DFT results

Compound & Theory & W$_{sep}$ [J/m2] & Work of adhesion (capped at twice the metal surface energy) [J/m2] & Contact angle (CA) [°] & Equilibrium interfacial distance d$_0$ [Å] \\
\hline
CoAl(110)/rock salt-structured TiN(110) stack & r2SCAN+rVV10 & 2.97 & 2.97 & 84 & 1.94 \\